DFT results

* trigonal ZrScBS₂ in P3m1, no. 156: r2SCAN volume of the conventional unit cell (Z = 1) 100.5 Å³
* Hg3CdS2Te2 in P4/mmm: LDA cell volume 188.4 Å³, number of formula units Z 1
* IrAl3 in P42/mnm: PBEsol volume of the conventional unit cell 273.8 Å³, number of formula units Z 4
* orthorhombic ZnAuZr₂ in Pmmm, no. 47: HISS+SOC unit cell volume (4 atoms) 75.82 Å³, volume per atom 18.95 Å³
* monoclinic Zn₂Ni₃La₂ in C2/m, no. 12: r2SCAN volume of the unit cell 278.2 Å³, number of atoms in the cell 14
* monoclinic AsAl₃N₃Sb in Cm, no. 8: MACE-MPA-0 (machine-learned potential) volume of the unit cell (Z = 2) 309.3 Å³
* orthorhombic Co₈EuP₅ in Pmmn, no. 59: PBE+U unit cell volume (28 atoms) 343.6 Å³, volume per atom 12.27 Å³
* tetragonal TiYSi in P4/nmm, no. 129: PBE unit-cell volume (6 atoms) 123.5 Å³
* BaCdPBr in R3m: rev-vdW-DF2 unit cell volume (hexagonal axes, Z = 3) 367.6 Å³
* fcc titanium: PET-OMat-S (machine-learned potential) unit cell volume (4 atoms) 68.94 Å³
* hexagonal WTaC₂ in P6₃/mmc, no. 194: r2SCAN cell volume (Z = 4) 174.2 Å³
* Ca2SrBr6 in P-62m: r²SCAN+SOC volume of the conventional unit cell (9 atoms) 256.9 Å³, volume per atom 28.55 Å³
* In2GaAs3 in P3m1: PBE+D3(BJ) unit-cell volume (Z = 1) 161.5 Å³
* TaW6 in Fmmm: PBE unit cell volume 458.0 Å³, number of atoms in the cell 28, volume per atom 16.36 Å³
* tetragonal AlCd₂AgS₄ in I4̄2m, no. 121: r2SCAN cell volume V (Z = 2) 372.2 Å³, volume per atom 23.26 Å³
* orthorhombic AuPTeI in Pmc2₁, no. 26: LAK conventional cell volume 251.9 Å³, number of formula units Z 2
* triclinic Ga₄Rb₂O₇ in P1̄, no. 2: r2SCAN volume of the unit cell (Z = 1) 209.2 Å³
* tetragonal SnNi₃Rh₄ in I4/mmm, no. 139: r2SCAN (remark: doubtful) unit cell volume (Z = 2) 214.8 Å³
* β-Mn-type Co₂Mo₃N: r2SCAN cell volume (Z = 4) 292.3 Å³
* rhombohedral AuAg₃Se₂ in R32, no. 155: LDA volume of the unit cell (hexagonal axes) 369.2 Å³, number of formula units Z 3, volume per atom 20.51 Å³
* tetragonal Ga₂FeMn in I4/mmm, no. 139: r2SCAN unit-cell volume 214.4 Å³, number of formula units Z 4
* rhombohedral MgHg₂PbTe₄ in R3m, no. 160: PET-OMAD-S+D3(BJ) (machine-learned potential) cell volume (hexagonal axes, 24 atoms) 854.0 Å³
* tetragonal GeSc₂S₄ in I4̄m2, no. 119: PET-OMAD-S (machine-learned potential) unit cell volume 278.9 Å³, number of atoms in the cell 14
* cubic VAlSr₂O₆ in Fm3̄m, no. 225: r2SCAN unit-cell volume (Z = 4) 437.2 Å³